Simulation summary

CaMg5In2 (Immm)
functional: r2SCAN meta-GGA
unit cell volume: 392.5 Å³
number of atoms in the cell: 16
volume per atom: 24.53 Å³

Ca2La2MgTi3O12 (P1)
functional: r2SCAN meta-GGA
unit cell volume: 234.4 Å³
number of formula units Z: 1

orthorhombic SnS (Pnma)
functional: optB88-vdW
conventional cell volume: 207.1 Å³
number of atoms in the cell: 8

LaAuGe (P-6m2)
functional: optB86b-vdW+U
cell volume (3 atoms): 71.43 Å³
volume per atom: 23.81 Å³

MnNi2Zn2 (R-3m)
functional: r2SCAN meta-GGA
unit cell volume (hexagonal axes, Z = 6): 364.8 Å³

Sr3AgIn (Cmcm)
functional: r2SCAN meta-GGA
cell volume V: 729.2 Å³
number of formula units Z: 4

ScAlN2 (C2/m)
functional: r2SCAN meta-GGA
unit cell volume: 185.2 Å³
number of formula units Z: 4

LiYAuTl (F-43m)
functional: DFT (PBEsol)
unit cell volume (16 atoms): 315.5 Å³